hafnium selenide (HfSe2) in P-3m1, #164 | HSE06+D3 | magnetization M: 0.00 μB/atom
Ru3O5F in Cmmm | DFT-PBE | magnetization M: 0.00 μB/atom